{"compound": "Zr6CoNi", "space_group": "Amm2", "method": "DFT-r2SCAN", "stiffness coefficient c11 [GPa]": 155, "stiffness coefficient c12 [GPa]": 86.0, "stiffness coefficient c13 [GPa]": 89.0, "stiffness coefficient c22 [GPa]": 180, "stiffness coefficient c23 [GPa]": 72.0, "stiffness coefficient c33 [GPa]": 143}
{"compound": "ScPt", "space_group": "Pnma", "method": "DFT-r2SCAN", "ratio of absorption cross-section to particle volume for a small sphere suspended in water at wavelengths of 400 to 700 nm [μm²/μm³]": 15, "ratio of absorption cross-section to particle volume for a small sphere suspended in water at wavelengths of 700 to 1350 nm [μm²/μm³]": 7.0}
{"compound": "SnAs4Se7", "space_group": "P-3m1", "method": "r²SCAN+rVV10 shifted to the HSE06 gap", "long-wavelength refractive index": 5.61, "optical dielectric constant": 31.5, "index of refraction n for 589 nm light": 6.47, "optical birefringence (λ → ∞)": 0.450, "birefringence at 589 nm": 1.859, "direct absorption onset at α = 1 μm⁻¹ [eV]": 0.72}
{"compound": "GeFBr", "space_group": "P21/m", "method": "TASK", "remark": "doubtful", "orientationally averaged effective hole mass (harmonic average) [m₀]": 0.594}
{"compound": "Ti2AuZn3", "space_group": "Fmmm", "method": "DFT-r2SCAN", "calculated E_gap [eV]": 0.00}
{"compound": "Cr3MnAl2", "space_group": "P4mm", "method": "DFT-r2SCAN", "lowest q = 0 optical phonon frequency ν_opt (minus sign if imaginary) [cm^-1]": 164.8}
{"compound": "YLuGe2", "space_group": "Pbcm", "system": "2 + 2 superlattice", "method": "HSEsol+SOC", "calculated E_gap [eV]": 0.00}
{"compound": "ordered Mg0.75Hg0.25Se", "space_group": "Pmn21", "system": "selenium-on-mercury antisite defect, at the chemical potential limit most favorable to the defect", "method": "r²SCAN+rVV10 with HSE06 band edges", "midgap formation energy [eV]": 1.62}